DFT results

PBEsol+DMFT predicts that tetragonal intermetallic TiCo5Pt4 in P4/mmm, tetragonal has a Sommerfeld coefficient of 288.1 mJ/(mol K²).